[DFT-r2SCAN] amorphous Fe77P15Ta8 (remark: a learned potential made the glass): density (d) = 8.378 g/cm^3, average coordination number Z = 12.525, mean bond length = 2.606 Å, formation energy E_f = -0.070 eV per atom